Simulation summary

We ran DFT (r2SCAN) on MgMnAu<sub>4</sub> [P4/mmm] and found that its hull distance is 9 meV/atom, its E<sub>coh</sub> per atom is 3.49 eV/atom, its DOS at E<sub>F</sub> is 0.31 per eV per atom, its γ<sub>band</sub> is 4.38 mJ/(mol K²), its mass density is 13.97 g/cm^3 and its spin-orbit-corrected formation energy per atom is -0.388 eV/atom.
When Ag1 Br6 Mn1 Na2 [P1, #1] is calculated with r²SCAN+U+rVV10, the hull distance is 39 meV/atom, the DOS at E<sub>F</sub> is 0.17 per eV per atom, the γ<sub>band</sub> is 4.0 mJ/(mol K²) and the mass density is 4.26 g/cm^3.
When MgTa<sub>2</sub>Co<sub>2</sub> [P4/mbm] is calculated with DFT (r2SCAN), the hull distance is 137 meV/atom, the E<sub>coh</sub> per atom is 5.44 eV/atom, the DOS at E<sub>F</sub> is 0.36 per eV per atom, the γ<sub>band</sub> is 4.20 mJ/(mol K²), the mass density is 11.12 g/cm^3 and the spin-orbit-corrected formation energy per atom is -0.034 eV/atom.
We ran DFT (r2SCAN) on Hf<sub>2</sub>Ni [I4/mcm] and found that its hull distance is 13 meV/atom, its E<sub>coh</sub> per atom is 6.11 eV/atom, its DOS at E<sub>F</sub> is 0.65 per eV per atom, its γ<sub>band</sub> is 4.56 mJ/(mol K²), its mass density is 12.98 g/cm^3 and its spin-orbit-corrected formation energy per atom is -0.328 eV/atom.